DFT results

DFT (r2SCAN) run on Ir4Zn2GaGe in P4/mmm finished: cell volume V = 109.1 Å³, number of atoms in the cell = 8
DFT (r2SCAN) run on CuAu2Sn4 in C2/m finished: volume of the conventional unit cell = 315.4 Å³, number of atoms in the cell = 14, volume per atom = 22.53 Å³
DFT-PBEsol run on LiYbS2 in R-3m finished: conventional cell volume (hexagonal axes, Z = 3) = 226.1 Å³, volume per atom = 18.84 Å³
HSE06+D3 run on SiNH6F in R3m (remark: doubtful: two programs disagree under rev-vdW-DF2) finished: unit cell volume (hexagonal axes) = 276.0 Å³, number of atoms in the cell = 27
hybrid DFT (HSE06) run on ScAgLiAl in F-43m finished: unit cell volume (16 atoms) = 270.9 Å³
DFT (r2SCAN) run on HfNb2P in Cmcm finished: unit cell volume = 277.6 Å³, number of atoms in the cell = 16, volume per atom = 17.35 Å³
r²SCAN+U run on Cs2CrI3Br in Pmn21 finished: unit cell volume (Z = 2) = 716.1 Å³, volume per atom = 51.15 Å³
r²SCAN+U+rVV10 run on HgMnWBr7 in C2 finished: cell volume = 1212 Å³, number of formula units Z = 4
PET-OMat-S (machine-learned potential) run on LiIn5 in P4/mmm finished: volume of the conventional unit cell = 149.7 Å³, number of formula units Z = 1, volume per atom = 24.96 Å³
hybrid DFT (HSE06) run on Rb2HgO2 in I4/mmm finished: unit cell volume (10 atoms) = 249.6 Å³
DFT-PBEsol run on Sc2Cd2InGaC4 in I-42m finished: cell volume = 317.8 Å³, number of formula units Z = 2, volume per atom = 15.89 Å³
OFR2 run on CdPtSn2O6 in Cmmm finished: cell volume V (20 atoms) = 253.1 Å³
DFT (r2SCAN) run on La3O3Se in C2/m finished: unit cell volume (Z = 4) = 598.9 Å³, volume per atom = 21.39 Å³
DFT-PBEsol run on InGa2Zn in Pmmm finished: conventional cell volume (Z = 1) = 76.10 Å³, volume per atom = 19.03 Å³
DFT (r2SCAN) run on Y2Sc2Si2C in I4/mmm finished: unit cell volume = 287.7 Å³, number of formula units Z = 2
MACE-MPA-0 (machine-learned potential) run on MoP in I4_1md finished: cell volume V = 110.6 Å³, number of atoms in the cell = 8, volume per atom = 13.82 Å³
DFT (r2SCAN) run on alpha-Zr2N2S finished: unit cell volume = 73.00 Å³, number of atoms in the cell = 5
DFT (r2SCAN) run on CuAgCdSnS4 in I-4 finished: unit-cell volume (16 atoms) = 364.5 Å³
PET-OMat-S (machine-learned potential) run on La3CuHfS7 in P63 (remark: doubtful: it relaxed to a cell whose proportions differ from the given one's by over 8%) finished: cell volume V (24 atoms) = 577.2 Å³
hybrid DFT (HSE06) run on LiNbO3-type ZnTiO3 in R3c finished: volume of the conventional unit cell (hexagonal axes, 30 atoms) = 306.9 Å³
DFT (r2SCAN) run on Bi2Ge2O7 in C2/m finished: unit-cell volume (22 atoms) = 325.2 Å³
r²SCAN+U run on Rb4Cu3HgF12 in Im-3m finished: cell volume = 590.4 Å³, number of formula units Z = 2
r²SCAN+rVV10 run on Ca2BeAs2 in P-6m2 finished: unit cell volume (Z = 1) = 110.5 Å³
DFT (r2SCAN) run on B2 RuAl finished: conventional cell volume (2 atoms) = 26.51 Å³
DFT (r2SCAN) run on Nb2O3 in R-3 finished: volume of the conventional unit cell (hexagonal axes, 60 atoms) = 818.6 Å³
MACE-MPA-0 (machine-learned potential) run on YMoAs3 in P2_1/m finished: volume of the conventional unit cell = 303.0 Å³, number of formula units Z = 2
vdW-DF3-opt1 run on Hf5Au in P4/mmm finished: unit cell volume (6 atoms) = 123.5 Å³, volume per atom = 20.58 Å³
DFT (r2SCAN) run on RhTe in Fm-3m finished: unit-cell volume (Z = 4) = 162.2 Å³, volume per atom = 20.27 Å³
PBE+U run on PtFeBO4 in Pnma finished: volume of the unit cell (Z = 4) = 376.6 Å³
MS-B86bl run on HfNi4Al3 in P4/mmm finished: unit cell volume = 103.5 Å³, number of formula units Z = 1
DFT (r2SCAN) run on SrBeF4 in Pnma finished: unit cell volume = 290.4 Å³, number of formula units Z = 4
hybrid DFT (HSE06) run on MnS in I-4m2 finished: cell volume = 88.89 Å³, number of formula units Z = 2